Task: estimate the r2SCAN meta-GGA result for the amorphous Al2O3–Hf3Ta interface (remark: a learned potential made the glass; this method failed a lab check: effective work function on HfO₂).
Answer: EWF 3.585 eV

Q: What does r2SCAN meta-GGA give for the amorphous Al2O3–crystalline OsRu interface, with 2 O/nm² at the interface (remark: a learned potential made the glass; this method failed its lab check)?
A: The EWF is 5.138 eV.

Q: What does r2SCAN meta-GGA give for the amorphous ZrO2–crystalline MgMo interface, with 2 O/nm² at the interface (remark: a learned potential made the glass; this method failed its lab check)?
A: The EWF is 3.404 eV.

Task: estimate the r2SCAN meta-GGA result for the amorphous ZrO2–Fe3Zr interface (remark: a learned potential made the glass; this method failed a lab check: effective work function on HfO₂).
Answer: EWF 3.786 eV

Task: estimate the r2SCAN meta-GGA result for the amorphous Al2O3–crystalline WN interface, with 2 O/nm² at the interface (remark: a learned potential made the glass; this method failed its lab check).
Answer: EWF 4.414 eV

Q: What does r2SCAN meta-GGA give for the amorphous HfO2–crystalline Ti3TaN4 interface, with 4.5 O/nm² at the interface (remark: a learned potential made the glass; this method failed its lab check)?
A: The EWF is 4.949 eV.

Task: estimate the r2SCAN meta-GGA result for the amorphous ZrO2–crystalline VC interface, with 7 O/nm² at the interface (remark: a learned potential made the glass; this method failed its lab check).
Answer: EWF 4.145 eV

Task: estimate the r2SCAN meta-GGA result for Sb3Hf on amorphous HfO2 (remark: a learned potential made the glass; this method failed a lab check: effective work function on HfO₂).
Answer: EWF 4.189 eV

Task: estimate the r2SCAN meta-GGA result for Ag3Cr on amorphous SiO2 (remark: a learned potential made the glass).
Answer: EWF 4.033 eV, electrode work function (WF) after interface cleavage 4.056 eV and unrelaxed work of separation 0.501 J/m^2